First-principles data

| compound | symmetry | case | theory | result | experimental value |
|---|---|---|---|---|---|
| orthorhombic strontium metatantalate (SrTa2O6) | Pnma | - | r2SCAN+D3(BJ)-ATM | calculated maximum gap around the Fermi energy 3.842 eV; calculated ε(lowest unoccupied) − ε(highest occupied) 3.842 eV | band gap 4.4 eV (orthorhombic) |
| hexagonal Mg3IrIn3 | P63/mmc | - | r2SCAN | Ir 5d orbital occupancy per atom 8.5; band center ε_5d − E_F of occupied Ir states -2.71 eV; In 5s orbital occupancy per atom 1.3; band center ε_5s − E_F of occupied In states -5.58 eV; In 5p orbital occupancy per atom 2.4; band center ε_5p − E_F of occupied In states -3.20 eV | - |
| OsB2/AlAs(001) | - | - | r2SCAN | areal energy density of the interface 1.92 J m⁻² | - |
| InGaSSe | - | sheet, +1.5% biaxial strain in its plane | LDA | hole effective mass (harmonic mean over directions) 0.607 m₀ | - |
| triclinic zirconium tetrafluoride (ZrF4) | P-1 | - | r2SCAN | shear modulus 39.5 GPa; modulus of elasticity 101 GPa; lateral contraction ratio ν 0.28; mass density 4.48 g/cm³; bulk modulus −V(∂P/∂V) 67.4 GPa; Ranganathan–Ostoja-Starzewski anisotropy index 2.9 | ZrF4 (C2/c): density 4.6 g/cm³ (289 K) |
| Ni5Ga6 | Immm | (001) surface, 5.9 Å film | r2SCAN | workfunction 4.74 eV | - |
| orthorhombic SrFe2OS2 | Pmmn | - | r2SCAN | Néel transition temperature 83 K; MFA critical temperature T_c 502 K; Curie–Weiss θ -329 K | - |
| tetragonal K5Te3 | I4/m | - | r2SCAN+rVV10 | convex hull distance ΔE_hull 0.0 meV atom⁻¹; cohesive energy E_c 2.69 eV/atom; mass density 3.24 g/cm³; E_form (SOC) -1.172 eV/atom | - |